Zr-Co-Ga compound Zr₂CoGa (space group P2₁/m, monoclinic), Mo dopant on a Zr site (16-fold site), 1 out of 16 / GGA-PBEsol / substitution energy: 1.23 eV
LuGG garnet / r²SCAN / mean linear thermal expansion (1000 K): 9.1 ppm/K / mean linear thermal expansion (1300 K): 9.2 ppm/K